Simulation summary

We ran r2SCAN+D4 on As1 O1 S1 Sb1 Se1 (P2<sub>1</sub>/c, #14) and found that its total magnetic moment is 0.00 μB per formula unit.